At the DFT-r2SCAN level, Nb2MoIr in Fm-3m shows a volume of the unit cell (16 atoms) of 261.2 Å³. At the DFT-PBEsol level, Mg4CoPt3Sb4 in P-43m shows a unit cell volume (12 atoms) of 238.8 Å³. According to MACE-MPA-0+D3(BJ) (machine-learned potential), In5AsSb4 in Cm has a conventional cell volume of 669.5 Å³ and a number of formula units Z of 2. At the DFT-PBE level, FeInAsS in P4/nmm shows a unit cell volume (8 atoms) of 159.4 Å³.